SevenNet-0 (machine-learned potential) gives Co2NiP6Si3 (C2) ((010) biaxial strain, ε_∥ = +2.4%, ε_⊥ = 0) (remark: doubtful: it relaxed to a cell whose proportions differ from the given one's by over 8%) a minimum optical phonon frequency ω_min at the Γ point (imaginary modes negative) of 35.18 1/cm. r2SCAN+D3(BJ) gives LaH2I (R-3m) a minimum optical phonon frequency ω_min at the Γ point (imaginary modes negative) of 36.07 1/cm. HSE06 hybrid DFT predicts that I5In4Rb (I4/m) ((001) biaxial strain, ε_∥ = +2.25%, ε_⊥ = 0) has a minimum optical phonon frequency ω_min at the Γ point (imaginary modes negative) of 17.85 1/cm. rVV10 predicts that Pb2Se3 (R-3m) has a minimum optical phonon frequency ω_min at the Γ point (imaginary modes negative) of 37.08 1/cm. DFT-LDA gives AlP (P42/mnm) (+3% biaxial strain in the (100) plane) a minimum optical phonon frequency ω_min at the Γ point (imaginary modes negative) of 54.86 1/cm. HSE06 hybrid DFT predicts that LaCoGe3 (I4mm) has a minimum optical phonon frequency ω_min at the Γ point (imaginary modes negative) of 111.1 1/cm. HSE06 hybrid DFT gives L21 MnRh2Sb a minimum optical phonon frequency ω_min at the Γ point (imaginary modes negative) of 170.8 1/cm. DFT-LDA predicts that AlFeMnW (F-43m) has a minimum optical phonon frequency ω_min at the Γ point (imaginary modes negative) of 189.1 1/cm. r2SCAN meta-GGA predicts that H4KMgRb (I4mm) (at a pressure of 5 GPa) has a minimum optical phonon frequency ω_min at the Γ point (imaginary modes negative) of 108.1 1/cm, a mean clamped-ion dielectric constant of 3.136, an orientationally averaged refractive index in the long-wavelength limit of 1.771 and a birefringence (n_e − n_o) of -0.024. EAM (force field) gives WPd2Ag (P4/mmm) (+1.5% biaxial strain in the (001) plane) a minimum optical phonon frequency ω_min at the Γ point (imaginary modes negative) of 73.98 1/cm. DFT (PBEsol) gives AlTaGe (P4/nmm) a minimum optical phonon frequency ω_min at the Γ point (imaginary modes negative) of 94.47 1/cm. CHGNet 0.3.0 (machine-learned potential) predicts that Cr3Si-type PtV3 (+1.5% [110] uniaxial strain, lateral dimensions fixed) has a minimum optical phonon frequency ω_min at the Γ point (imaginary modes negative) of 22.25 1/cm. PET-OMat-S (machine-learned potential) gives NbNi4 (R-3m) a minimum optical phonon frequency ω_min at the Γ point (imaginary modes negative) of 79.73 1/cm. PET-MAD-S 1.6 (machine-learned potential) predicts that BaCu2Sn2 (C2/m) has a minimum optical phonon frequency ω_min at the Γ point (imaginary modes negative) of 73.21 1/cm. PET-OMat-S (machine-learned potential) predicts that B2NP (P-4m2) (+3% isotropic strain within the (110) plane) has a minimum optical phonon frequency ω_min at the Γ point (imaginary modes negative) of 246.0 1/cm. DFT (PBEsol) predicts that BeCdS4Zn2 (P3m1) ([1-100], [0001] shear strain component = +4.5%) has a minimum optical phonon frequency ω_min at the Γ point (imaginary modes negative) of 42.37 1/cm, a mean clamped-ion dielectric constant of 5.980 and an orientationally averaged refractive index in the long-wavelength limit of 2.446. PET-OMat-S (machine-learned potential) gives AgBi2LiSe4 (P2/m) a minimum optical phonon frequency ω_min at the Γ point (imaginary modes negative) of 36.89 1/cm. HSE06 hybrid DFT gives Al2Bi3GaH3Rb3 (R3) (ε_[1-100] = +1%, uniaxial) a minimum optical phonon frequency ω_min at the Γ point (imaginary modes negative) of 45.53 1/cm. r2SCAN meta-GGA gives Cu4PdSn (F-43m) a minimum optical phonon frequency ω_min at the Γ point (imaginary modes negative) of 66.20 1/cm. SevenNet-l3i5 (machine-learned potential) gives AlCuW (P3112) a minimum optical phonon frequency ω_min at the Γ point (imaginary modes negative) of 66.62 1/cm. PET-OMat-S (machine-learned potential) predicts that NbP2 (C2/m) (+0.5% isotropic strain within the (001) plane) has a minimum optical phonon frequency ω_min at the Γ point (imaginary modes negative) of 154.6 1/cm. r2SCAN+D3(BJ) gives WSCl4 (P-1) (at 1 GPa) a minimum optical phonon frequency ω_min at the Γ point (imaginary modes negative) of 51.57 1/cm. r2SCAN meta-GGA predicts that Bi2Ca2SSr2 (I4/mmm) (ε_[001] = -1.5%, uniaxial) has a minimum optical phonon frequency ω_min at the Γ point (imaginary modes negative) of 47.16 1/cm. HSE06 hybrid DFT predicts that Ru2V (Immm) (fixed VNi2 cell) has a minimum optical phonon frequency ω_min at the Γ point (imaginary modes negative) of 130.6 1/cm. HSE06 hybrid DFT gives Ca3S4Sr (P4/mmm) (ε_[110] = -0.75%, uniaxial) a minimum optical phonon frequency ω_min at the Γ point (imaginary modes negative) of 74.89 1/cm. DFT (PBEsol) gives Ba4Mg3Li (P4/mmm) a minimum optical phonon frequency ω_min at the Γ point (imaginary modes negative) of 34.87 1/cm. PET-OMat-S (machine-learned potential) gives IrPtSn4 (P4/mmm) a minimum optical phonon frequency ω_min at the Γ point (imaginary modes negative) of 73.70 1/cm. PET-OMat-S (machine-learned potential) gives AuTa (Pmma) a minimum optical phonon frequency ω_min at the Γ point (imaginary modes negative) of 45.01 1/cm. rVV10 predicts that In2Sb2S3Te3 (R-3m) (on the lattice of Bi2Sb2S3Te3) has a minimum optical phonon frequency ω_min at the Γ point (imaginary modes negative) of -113.1 1/cm. r2SCAN meta-GGA gives CuNb2Sb3 (P-4m2) (ε_[001] = -0.75%, uniaxial) a minimum optical phonon frequency ω_min at the Γ point (imaginary modes negative) of 90.93 1/cm. PET-OMat-S (machine-learned potential) gives Ag2RuSc3 (P4/mmm) (ε_[001] = +2%, uniaxial) a minimum optical phonon frequency ω_min at the Γ point (imaginary modes negative) of 72.48 1/cm. SevenNet-l3i5 (machine-learned potential) predicts that Al3As4In (Pmm2) has a minimum optical phonon frequency ω_min at the Γ point (imaginary modes negative) of 62.48 1/cm.